DFT results

Compound; Symmetry; Method; Remark; Volume of the conventional unit cell [Å³]; Number of atoms in the cell
manganese telluride; Cmc2_1; PET-OMat-S (machine-learned potential); doubtful; 258.6; 8
HZO; Pc; GGA-PBEsol; -; 133.4; 12